YPt7Ge2 (I4/mmm) by DFT-r2SCAN => density of electronic states at εF 0.28 per eV per atom
LaScPd2Ge2 (#164) by DFT-r2SCAN => density of electronic states at εF 0.35 per eV per atom
Ni2AsSe3 (#164) by r2SCAN+rVV10 => density of electronic states at εF 0.49 per eV per atom
Ni5Ga3Si2 (#63) by DFT-r2SCAN => density of electronic states at εF 0.34 per eV per atom
Pd6Au5As (#71) by DFT-r2SCAN => density of electronic states at εF 0.28 per eV per atom
IrBiSb (#14) by DFT-r2SCAN => density of electronic states at εF 0.14 per eV per atom
YZrP2 (#123) by DFT-r2SCAN => density of electronic states at εF 0.32 per eV per atom
Sr2RhAgC (P4/mmm) by DFT-r2SCAN => density of electronic states at εF 0.32 per eV per atom